First-principles data

- Li₂GaAlS₄ (space group I4̄, #82): PBE mass per unit volume 2.44 g/cm3, energy relative to competing phases 2 meV atom⁻¹, cohesive energy of the solid 3.85 eV per atom
- ScInN₂ (space group P4/mmm, #123): PBEsol mass per unit volume 6.529 g/cm3, average nearest-neighbor distance 2.277 angstrom, Sc–neighbour distance averaged over the 6 closest atoms 2.286 angstrom, In–neighbour distance averaged over the 6 closest atoms 2.286 angstrom
- EuGa₂ (space group Imma, #74): r2SCAN mass per unit volume 7.37 g/cm3, energy relative to competing phases 7 meV atom⁻¹, cohesive energy of the solid 3.25 eV per atom, N(EF) 0.50 per eV per atom
- UPd₂Si₂ (space group I4/mmm, #139): r2SCAN mass per unit volume 9.79 g/cm3, cohesive energy of the solid 5.34 eV per atom, N(EF) 0.66 per eV per atom